{"formula": "GaSb–Mg0.875Hg0.125Se heterointerface on a (110) GaSb substrate", "xc": "HSE06+SOC", "hole barrier from the first layer into the second [eV]": 2.027, "calculated first layer's gap [eV]": 0.593, "calculated second layer's gap [eV]": 2.404}
{"formula": "AlOCl", "sg": "Pmmn", "case": "at 300 K", "xc": "r2SCAN+rVV10", "frequency below which heat is carried (50%) [cm-1]": 73, "frequency below which heat is carried (90%) [cm-1]": 278}
{"formula": "C26H24N6O8", "sg": "P-1", "xc": "r2SCAN+rVV10", "electron density of states mass [m_e]": 4.7, "effective density of conduction states at 300 K [per cm³]": 2.5e+20, "distance to the next conduction band [eV]": 0.37, "hole density of states mass [m_e]": 15, "effective density of valence states at 300 K [per cm³]": 1.4e+21, "distance to the next valence band [eV]": 0.09}
{"formula": "Cu2MgSiS4 (103) surface", "sg": "I-42m", "case": "S termination above Si, from the bulk band edges", "xc": "r²SCAN", "surface ionization energy [eV]": 5.48}
{"formula": "SiSe", "sg": "Cmc21", "case": "sheet, 1 layer", "xc": "r2SCAN+D3(BJ)", "cleavage energy [J/m2]": 0.28}
{"formula": "Ca3Al2As4", "sg": "C2/c", "case": "Li on Ca's site, site 8f at 0.12 0.37 0.98, in the growth that favours it most", "xc": "r2SCAN with HSE06 band edges", "formation energy with Fermi level at valence band top (charge 0) [eV]": 0.68, "formation energy with Fermi level at valence band top (charge -1) [eV]": 0.69}
{"formula": "LiNbO3-type ZnGeO3", "sg": "R3c", "case": "at 4.5 GPa", "xc": "TPSSh", "calculated smallest direct gap [eV]": 3.179}
{"formula": "CaPd4Sb2", "sg": "P4_2/mnm", "xc": "r²SCAN", "absorption of a small sphere in water (400 to 700 nm) [μm²/μm³]": 26, "absorption of a small sphere in water (700 to 1350 nm) [μm²/μm³]": 5.3}